[r2SCAN] FeNi12OsZn2 in P4/mmm, tetragonal: energetic preference for ferromagnetism over the lowest-lying alternative ordering = 13 meV per magnetic atom